According to r²SCAN, a clathrate-I Na₄Si₂₃(110) slab (terminated by Si (out of NaSi) over Si and, on the other side, terminated by Na (out of NaSi) over 2 Si) has a mean surface energy of 0.89 J/m² and a mean tensile surface stress averaged over directions of -0.3 N/m.
At the r2SCAN+rVV10 level, an anti-Ruddlesden–Popper Ba₄As₂O(101) slab in I4/mmm (terminated by BaO over Ba and, on the other side, terminated by Ba over As) shows a mean surface energy of 0.56 J/m² and a mean tensile surface stress averaged over directions of 0.5 N/m.
According to r2SCAN+rVV10, a Ge₃SbSe₆(001) slab in P2₁/m (terminated by Se over Ge and Se and, on the other side, terminated by Se over Se and Ge) has a mean surface energy of 0.18 J/m² and a mean tensile surface stress averaged over directions of 0.1 N/m.
According to r²SCAN, a Sr₅Al₉(101̄1) slab in R3̄m (terminated by Sr over Al and, on the other side, terminated by Sr over Sr and Al) has a mean surface energy of 0.76 J/m² and a mean tensile surface stress averaged over directions of 0.6 N/m.
At the r²SCAN level, a monostrontium ruthenate(010) slab in C222₁ (terminated by Sr₂O₂ over 2 O and, on the other side, terminated by 2 O over Sr) shows a mean surface energy of 1.15 J/m² and a mean tensile surface stress averaged over directions of -0.1 N/m.
At the r²SCAN level, a Pt₂ZrAl(101̄1) slab in P6₃/mmc (terminated by Al over Zr and, on the other side, terminated by Zr over Pt) shows a mean surface energy of 2.12 J/m² and a mean tensile surface stress averaged over directions of 0.5 N/m.
At the r²SCAN level, an AuCu3-type ThIn₃(100) slab (terminated by ThIn over 2 In and, on the other side, terminated by 2 In over ThIn) shows a mean surface energy of 1.03 J/m² and a mean tensile surface stress averaged over directions of 1.4 N/m.
According to r²SCAN, a Bi₂Cu₂O₂TeSe(101) slab in P4mm (terminated by Te over O and, on the other side, terminated by Se over Cu) has a mean surface energy of 0.52 J/m² and a mean tensile surface stress averaged over directions of -0.2 N/m.
At the r²SCAN level, a LaAgIn₂(001) slab in Cmcm (terminated by a half-occupied layer of In over In and, on the other side, terminated by a half-occupied layer of In over LaAg) shows a mean surface energy of 0.98 J/m² and a mean tensile surface stress averaged over directions of 1.2 N/m.
According to r²SCAN, an Y₄TaN₅(101) slab in I4 (terminated by a half-occupied layer of N over Y) has a mean surface energy of 1.70 J/m² and a mean tensile surface stress averaged over directions of 0.9 N/m.
At the r²SCAN level, a LaY₁₅O₂₄(011) slab in C2 (terminated by 2 O over 4 O and, on the other side, terminated by 3 O over 6 O) shows a mean surface energy of 1.03 J/m², a filled surface states above valence top of 0.51 eV, an empty surface states below conduction bottom of 0.53 eV and a mean tensile surface stress averaged over directions of 0.8 N/m.
At the r²SCAN level, the (01-12) surface of Ta2CoAl3 in R-3m (ending in Ta over CoAl and, on the other side, ending in 2 Al over Ta) shows a mean surface energy of 2.63 J/m² and a mean tensile surface stress averaged over directions of 3.2 N/m.
According to r2SCAN+rVV10, the (01-18) surface of MgHgSe2 in R3m (ending in MgHgSe2 over MgHgSe2) has a mean surface energy of 0.45 J/m² and a mean tensile surface stress averaged over directions of 0.3 N/m.
According to r²SCAN, a BaCe₂FeS₅(101) slab in I4/mcm (terminated by a half-occupied layer of S over S, Ce and S and, on the other side, terminated by 1.5 S (out of 2 S) over Ce) has a mean surface energy of 0.69 J/m² and a mean tensile surface stress averaged over directions of 0.1 N/m.
At the r²SCAN level, a Zr₂₃S₃₂(010) slab in P1 (terminated by S (out of Zr₆S₈) over Zr₄S₆ (out of Zr₅S₈) and S and, on the other side, terminated by ZrS₂ (out of Zr₅S₈) over Zr₆S₇ (out of Zr₆S₈) and S) shows a mean surface energy of 0.85 J/m² and a mean tensile surface stress averaged over directions of 0.4 N/m.
According to r²SCAN, a G-phase Ta₆Fe₁₆Si₇(100) slab (terminated by 4 Fe over 4 Fe and Ta and, on the other side, terminated by Ta₄Si₃ over 4 Fe) has a mean surface energy of 2.50 J/m² and a mean tensile surface stress averaged over directions of 2.7 N/m.
At the r²SCAN level, the (001) surface of Mn5SiB2 in I4/mcm (ending in Si over 2 Mn and, on the other side, ending in 2 Mn over MnB2) shows a mean surface energy of 2.15 J/m² and a mean tensile surface stress averaged over directions of 0.4 N/m.
According to r²SCAN, a Sr₂Mg₁₇(101̄1) slab in P6₃/mmc (terminated by 2 Mg (out of 3 Mg) over Sr and, on the other side, terminated by Mg (out of 3 Mg) over Sr) has a mean surface energy of 0.76 J/m² and a mean tensile surface stress averaged over directions of 0.3 N/m.
According to r²SCAN, the (101) surface of SrTiPt2Al in I-4m2 (ending in half a plane of Sr over Ti and, on the other side, ending in half a plane of Sr over Al) has a mean surface energy of 1.37 J/m² and a mean tensile surface stress averaged over directions of 1.2 N/m.
At the r²SCAN level, a BiFeOTe₂(001) slab in P1 (terminated by Te over Bi and, on the other side, terminated by Te over Fe) shows a mean surface energy of 0.093 J/m² and a mean tensile surface stress averaged over directions of 0.5 N/m.
At the r²SCAN level, a FePt₄(101) slab in I4/m (terminated by Fe over Pt and, on the other side, terminated by Pt over Pt and Pt) shows a mean surface energy of 1.97 J/m² and a mean tensile surface stress averaged over directions of 1.9 N/m.
According to r²SCAN, a Lu₃Cu₄Si₄(001) slab in Immm (terminated by LuSi₂ over Lu and, on the other side, terminated by Lu over 2 Cu) has a mean surface energy of 1.79 J/m² and a mean tensile surface stress averaged over directions of 1.5 N/m.
At the r²SCAN level, a TcAl₆(001) slab in Cmcm (terminated by 2 Al over Al and, on the other side, terminated by Al over TcAl₂) shows a mean surface energy of 1.53 J/m² and a mean tensile surface stress averaged over directions of 1.0 N/m.
At the r²SCAN level, a Zr₂Ta₃Ir(101̄1) slab in P6₃/mmc (terminated by Ir over Ta and, on the other side, terminated by Ta over Zr) shows a mean surface energy of 2.70 J/m² and a mean tensile surface stress averaged over directions of 2.3 N/m.
At the r2SCAN+rVV10 level, a Cs₃NpO₂Cl₄(001) slab in C2/c (terminated by a half-occupied layer of Cs over CsOCl) shows a mean surface energy of 0.28 J/m², a filled surface states above valence top of 0.22 eV and a mean tensile surface stress averaged over directions of 0.1 N/m.
At the r²SCAN level, a Ti₆Ga₂O(111) slab in Fm3̄m (terminated by O over Ti₃Ga and, on the other side, terminated by Ti₃Ga over Ti₃Ga) shows a mean surface energy of 1.89 J/m² and a mean tensile surface stress averaged over directions of 1.0 N/m.
According to r²SCAN, the (10-11) surface of Sc6Mg3O in R-3m (ending in O over ScMg2 and, on the other side, ending in ScMg2 over 2 Sc) has a mean surface energy of 0.97 J/m² and a mean tensile surface stress averaged over directions of 0.0 N/m.
At the r²SCAN level, a SrMg₄Pd(101) slab in Pmma (terminated by Mg over Sr and, on the other side, terminated by Sr over Mg) shows a mean surface energy of 0.73 J/m² and a mean tensile surface stress averaged over directions of 0.5 N/m.
According to r²SCAN, an Y₂Ni₂In(110) slab in P4/mbm (terminated by Y over 2 In and, on the other side, terminated by Ni over Y₂Ni₂) has a mean surface energy of 1.37 J/m² and a mean tensile surface stress averaged over directions of 0.8 N/m.
According to r2SCAN+U, the (111̄) face of KMo₂O₂(PO₄)(P₂O₇) in C2/c (terminated by a half-occupied layer of K over O) has a mean surface energy of 0.45 J/m², an empty surface states below conduction bottom of 0.17 eV and a mean tensile surface stress averaged over directions of -0.4 N/m.
According to r²SCAN, a BaZn₅(110) slab in Cmcm (terminated by a half-occupied layer of Zn over Zn and, on the other side, terminated by a half-occupied layer of Zn over Ba) has a mean surface energy of 0.79 J/m² and a mean tensile surface stress averaged over directions of 0.6 N/m.
At the r²SCAN level, the (10-11) surface of YSc6Zr in P-6m2 (ending in 2 Sc over 2 Sc and ScZr and, on the other side, ending in YSc over ScZr) shows a mean surface energy of 1.34 J/m² and a mean tensile surface stress averaged over directions of 1.2 N/m.